Calculated properties

1. rock salt RbH, Cu_{i}: DD-RSH-CAM (remark: further charges may be stable) charge-state transition level (+2/+3) referenced to the VBM 0.35 eV, charge-state transition level (+2/+3) under the CBM 5.39 eV, charge-state transition level (+1/+2) referenced to the VBM 2.16 eV, charge-state transition level (+1/+2) under the CBM 3.57 eV, charge-state transition level (-1/+1) referenced to the VBM 5.00 eV, charge-state transition level (-1/+1) under the CBM 0.73 eV
2. Ca5Si2O8(CO3) (P21/c), interstitial Ca: HSE06 (remark: further charges may be stable) charge-state transition level (+1/+2) referenced to the VBM 4.17 eV, charge-state transition level (+1/+2) under the CBM 2.22 eV, charge-state transition level (0/+1) referenced to the VBM 4.21 eV, charge-state transition level (0/+1) under the CBM 2.19 eV
3. MgZn2(AsO4)2 (P21/c), Al_{Zn}: DD-RSH-CAM charge-state transition level (-1/+1) referenced to the VBM 6.44 eV, charge-state transition level (-1/+1) under the CBM 0.96 eV
4. cubic diamond (C), (Be_{C} + V_{C}) complex: HSE06 (remark: Be_C–v_C(-3) may not be converged) charge-state transition level (-3/-2) referenced to the VBM 4.91 eV, charge-state transition level (-3/-2) under the CBM 0.40 eV
5. yavapaiite-type BaHf(PO4)2, K_{Ba}: DD-RSH-CAM (remark: further charges may be stable) charge-state transition level (-1/0) referenced to the VBM 2.48 eV, charge-state transition level (-1/0) under the CBM 6.86 eV
6. θ-Al2O3 (C2/m), (Si_{Al} + V_{Al}) complex: HSE06 (remark: the host may rearrange around Si_Al–v_Al(+2); the host may rearrange around Si_Al–v_Al(+1)) charge-state transition level (+1/+2) referenced to the VBM 0.11 eV, charge-state transition level (+1/+2) under the CBM 6.46 eV
7. Ba2(BO3)Br (P-3m1), N on O's site: r2SCAN with HSE06 band edges charge-state transition level (0/+1) referenced to the VBM 0.88 eV, charge-state transition level (0/+1) under the CBM 4.01 eV, charge-state transition level (-1/0) referenced to the VBM 2.71 eV, charge-state transition level (-1/0) under the CBM 2.17 eV
8. cubic Y2O3, (Al_{Y} + Ca_{Y}) complex: r2SCAN charge-state transition level (-1/0) referenced to the VBM 0.59 eV
9. trigonal Y2O2S, Zr_{Y}: HSE06 charge-state transition level (0/+1) referenced to the VBM 3.72 eV, charge-state transition level (0/+1) under the CBM 0.42 eV, charge-state transition level (-1/0) referenced to the VBM 3.94 eV, charge-state transition level (-1/0) under the CBM 0.20 eV
10. wurtzite GaN (P63mc), P on N's site next to interstitial F: HSE06 charge-state transition level (+1/+3) referenced to the VBM 0.95 eV, charge-state transition level (+1/+3) under the CBM 2.25 eV, charge-state transition level (-1/+1) referenced to the VBM 1.50 eV, charge-state transition level (-1/+1) under the CBM 1.70 eV
11. wurtzite AlN, (Ti_{Al} + H_{i}) complex: r2SCAN charge-state transition level (0/+2) referenced to the VBM 1.67 eV, charge-state transition level (-1/0) referenced to the VBM 3.84 eV, charge-state transition level (-2/-1) referenced to the VBM 5.02 eV
12. α-quartz SiO2 (P3221), Ag_{i}: DD-RSH-CAM charge-state transition level (+1/+2) referenced to the VBM 1.82 eV, charge-state transition level (+1/+2) under the CBM 9.12 eV, charge-state transition level (-1/+1) referenced to the VBM 8.51 eV, charge-state transition level (-1/+1) under the CBM 2.43 eV